Calculated properties

According to r²SCAN, tetragonal Ca2HfNbSe6 [P4/mmm] has a density of 5.147 g/cm^3, an average nearest-neighbor distance of 2.750 Å, an a of 5.106 Å, a c of 10.21 Å and an average nearest-neighbor distance at the 12-coordinate Ca site of 3.611 Å.

At the r²SCAN level, D022 VPd3 [I4/mmm] shows a N(EF) of 0.72 per eV per atom.

According to r²SCAN, orthorhombic Sn2Ge4SiC [Fmm2] (under uniaxial strain of +1.6% in the [001] direction) has a largest C–ligand distance in the first coordination shell of 2.238 Å and a mean transverse strain ε_trans of -0.436 %.

According to r2SCAN+rVV10, monoclinic C10H12Ag2N2O6S8 [P21/c] has a first-neighbor distance r(C–H) of 1.09 Å, a first-neighbor distance r(O–N) of 1.25 Å, a shortest C–C bond length of 1.35 Å, a first-neighbor distance r(C–S) of 1.74 Å and a first-neighbor distance r(Ag–O) of 2.41 Å.

At the r2SCAN+rVV10 level, monoclinic LaY2AcSe4 [P2/m] shows an intraband plasma frequency of 5.04 eV, a √⟨v_F²⟩ of 7.48 ×10⁵ m/s, a ρ0λ product of 15.2 ×10⁻¹⁶ Ω m², a smallest intraband plasma frequency of 4.95 eV, a maximum plasma frequency of 5.19 eV and a ρλ product along the best axis of 14.3 ×10⁻¹⁶ Ω m².

At the r2SCAN+U level, Bi2FeF11 [Ibam] shows a mean Bi Bader volume of 14.2 Å³, a mean Fe Bader volume of 7.9 Å³ and a mean F Bader volume of 14.9 Å³.

According to r²SCAN, CdPdO3 [R-3] has an in-plane (ab) electron effective mass of 2.0 m0 and an electron effective mass me* along the c direction of 1.3 m0.

At the PBEsol level, the (111) surface of tetragonal SmCuSb2 [P4/nmm] shows an E_vac − EF of 4.05 eV.

According to r²SCAN, rhombohedral barium hexafluororhodate(IV) [R-3] has an energy above the convex hull of 64 meV/atom, an atomization energy per atom of 4.29 eV atom⁻¹ and a density of 4.63 g/cm^3.

At the PET-OMAD-S (machine-learned potential) level, orthorhombic divanadium hydride [C222] shows a G_Hill of 63.72 GPa, an E_Hill of 171.4 GPa, a Poisson's ratio (Hill) of 0.345, a polycrystalline longitudinal elastic wave velocity vl of 6.696 km/s, an isotropic aggregate VS of 3.256 km/s and a θD from elastic constants of 514.7 K.

According to r²SCAN, rhombohedral Ta2FeCo3 [R-3m] has a ρλ product along the least favorable axis of 14.3 ×10⁻¹⁶ Ω m² and a spin polarization of the current of 38 %.

According to r2SCAN+rVV10, AlGaAs2(001) (P-4m2) [zincblende (100)] on Pb2ZrTiO6(110) (I4mm) [perovskite (100)] has a minimum interfacial distance of 1.88 Å.

According to r2SCAN+rVV10, monoclinic K2LiPaS4 [P2/m] has an energy above the convex hull of 29 meV/atom, an atomization energy per atom of 4.53 eV atom⁻¹, a density of 3.73 g/cm^3 and an energy of formation including the spin-orbit interaction of -1.709 eV atom⁻¹.

According to HSE06 + spin-orbit coupling, monoclinic RbSc5Te8 [C2/m] has a largest principal value of the undoped σ/τ tensor at 600 K of 0.0094 ×10¹⁸ per Ω m s, a largest principal value of the undoped σ/τ tensor at 900 K of 0.17 ×10¹⁸ per Ω m s, a second-largest principal value of intrinsic σ/τ at 600 K of 0.0054 ×10¹⁸ per Ω m s, a second-largest principal value of intrinsic σ/τ at 900 K of 0.10 ×10¹⁸ per Ω m s, an electrical conductivity divided by relaxation time (undoped, third-best conducting axis, 600 K) of 0.0022 ×10¹⁸ per Ω m s and an electrical conductivity divided by relaxation time (undoped, third-best conducting axis, 900 K) of 0.040 ×10¹⁸ per Ω m s.

At the r2SCAN+U level, monoclinic K3Ce(PO4)2 [P21/m] shows a P 3p electron count per atom (filled states) of 1.0, a P 3p-band center vs. VBM (occupied states) of -6.93 eV, an O 2p electron count per atom (filled states) of 5.0 and an O 2p-band center vs. VBM (occupied states) of -4.59 eV.

At the r2SCAN+rVV10 level, P63mc AlN(10-10) on R-3m RbTbS2(10-11) shows a work of separation (WoS) of 0.736 J/m², a minimum interfacial distance of 2.28 Å and a dipole-induced potential shift at the interface of 1.25 eV.

According to HSE06, CaY2Te4 [C2/m] has a total magnetic moment per atom of 0.00 μB/atom.

At the CHGNet 0.3.0 (machine-learned potential) level, L12 TiPd3 (under uniaxial strain of +3% in the [111] direction) shows a lowest zone-center optical phonon frequency (negative if imaginary) of 42.20 cm^-1.

According to r²SCAN, La11Rh4Ga9 [Cmmm] has a mean La Bader volume of 23.6 Å³, a mean Rh Bader volume of 23.4 Å³ and a mean Ga Bader volume of 27.1 Å³.

At the LDA level, tetragonal Nb5Fe4Si4 [I4/m] shows an electronic DOS in a window of about ±0.4 eV centered on the Fermi energy of 0.706 states/eV per atom.

At the r2SCAN shifted to the HSE06 gap level, orthorhombic LiBa2Al(CN2)4 [P212121] shows an E_onset (direct absorption, α = 1/μm) of 5.72 eV, a calculated absorption onset relative to the band gap of 0.28 eV, an E_onset (direct absorption, α = 10/μm) of 6.18 eV, a direct absorption coefficient at 589 nm of 0.00 per μm and an ideal solar conversion efficiency of a 0.5 micron thick PV cell without phonon-assisted absorption of 0.0 %.

According to HSE06, orthorhombic gallium phosphide [Pnnm] has a calculated band gap of 2.15 eV. As measured, GaP (phase not stated) has a band gap of 2.25 eV (298 K, from conductivity slope or optical absorption edge, not stated which).

At the HISS level, hexagonal nickel dioxide [P63mc] shows a calculated smallest direct gap of 3.337 eV.

According to r²SCAN, orthorhombic OsPt5 [Cmmm] has a density of 21.42 g/cm^3, an average nearest-neighbor distance of 2.743 Å, an a of 3.896 Å, a length of lattice vector b of 11.88 Å, a c of 3.905 Å and an average nearest-neighbor distance at the 12-coordinate Os site of 2.749 Å.

According to r²SCAN, hexagonal TaCrB4 [P6/mmm] has an avg. Bader charge (Ta) of 1.56 e, an avg. Bader charge (Cr) of 1.11 e and an avg. Bader charge (B) of -0.67 e.

According to r2SCAN+rVV10, tetragonal oxygen [P42/mnm] has an O 2p electron count per atom (filled states) of 3.7 and an O 2p-band center vs. VBM (occupied states) of -4.63 eV.

At the r2SCAN+U level, alpha-FeSO4 [Cmcm] (at 300 K) shows a third-order anharmonic force in classically sampled thermal configurations as a percent of the harmonic force of 13, a four-phonon percentage of the total scattering rate of heat-carrying phonons of 11 and a percent of lattice heat conduction due to interband phonon tunneling of 5.

At the SevenNet-0+D3(BJ) (machine-learned potential) level, Y4In2O9 [Cm] shows a volume of 13.5 A^3/atom.

According to r²SCAN, tetragonal Ca2LaGeN [P4/mmm] has an avg. Bader charge (Ca) of 1.36 e, an avg. Bader charge (La) of 1.52 e, an avg. Bader charge (Ge) of -2.28 e and an avg. Bader charge (N) of -1.95 e.

According to r²SCAN, the (110) surface of cubic mercury indium sulfide [Fd-3m] (remark: may be polar) has a surface energy γ of 0.49 J/m².

According to HSE06, orthorhombic FrCeZnSe3 [Cmcm] has a calculated direct band gap of 3.05 eV.

At the HSE06 level, Va_Se^0 in rhombohedral ordered Mg0.8Zn0.2Se [R3m] shows a change in total cell magnetization due to one vacancy of 0.00 μB.